First-principles data

Compound & Symmetry & Theory & Theoretical E$_g$^dir [eV] \\
\hline
Ag$_2$CdGeTe$_3$Se & No. 8 & DFT-HSE06 & 0.64 \\